Computed values

formula	space group	system	functional	remark	volume [Å3/atom]
monoclinic AlNbO4	P2/c	-	MACE-MPA-0 (machine-learned potential)	-	10.5
monoclinic NiCuAg3	Cm	-	MACE-MPA-0 (machine-learned potential)	-	15.4
C9H12N2O7S	P-1	-	r2SCAN+rVV10	-	9.2
monoclinic Hg3SeS2	C2	-	r2SCAN	-	26.3
hexagonal Y3CuGa2Al3	P-62m	-	r2SCAN	-	19.8
monoclinic SnSeS	P21/c	-	r2SCAN+rVV10	-	29.1
tetragonal Sc12AlSn3	P4/mmm	-	BEEF-vdW	-	22.6
tetragonal Hf4ZrBN4	I4/m	-	revTPSS	-	12.0
tetragonal LaPdCuGe2	I-4m2	-	r2SCAN	-	18.9
orthorhombic Ba3Hf2S7	Cmmm	-	r2SCAN+rVV10	-	25.7
monoclinic ScB12H12	C2/c	-	r2SCAN	-	9.4
Na2Pb3S4	C2/m	-	r2SCAN+rVV10	-	27.1
monoclinic NaMnVSe3	P21/m	-	r2SCAN	-	22.4
tetragonal Y2FeO4	I4/mmm	P = 6 GPa	MACE-MPA-0 (machine-learned potential)	-	12.2
tetragonal Ba2GeTe2F2	P-4m2	-	SCAN+rVV10	-	28.7
tetragonal CsNa2BN2	I4/mmm	-	rev-vdW-DF2	-	16.6
tetragonal BeHg4Se5	I-4	-	MACE-MPA-0 (machine-learned potential)	-	27.4
rhombohedral MnFe2Al4	R-3m	P = 10 GPa	PBEsol	doubtful	12.3
trigonal CdZrF6	P-31c	-	r2SCAN	-	15.8
trigonal Sb2S	P-3m1	-	r2SCAN+rVV10	-	27.4
tetragonal AlBP2	P-4m2	biaxial ε∥ = -1%, (001) plane	PET-OMAD-S (machine-learned potential)	-	15.5
tetragonal Hf2Pt2AlSb	I-42d	-	r2SCAN	-	20.5
D022 VAl3	I4/mmm	-0.5% biaxial strain in the (110) plane	r2SCAN	-	14.3
orthorhombic Pd14AgGe	Amm2	-	r2SCAN	-	15.1
trigonal Ir2In3	P-3m1	-	r2SCAN	-	19.4
monoclinic LiAsSeS	Pm	-	r2SCAN	-	20.9
CsSn3SiB7N7F11	P1	-	HSE06	-	16.4
SrRh2Ga2	P4/nmm	-	PBEsol	-	18.6
triclinic Li4H16Sb3PC4O12	P1	-	MACE-MPA-0+D3(BJ) (machine-learned potential)	-	11.7
tetragonal Sr2Pd3BiSb4	P-4m2	-	r2SCAN+rVV10	-	25.6
orthorhombic Mo2SiGe3	Amm2	-	HSE06	-	14.4
monoclinic Ca4Al2Si2O11	C2	-	r2SCAN	-	10.8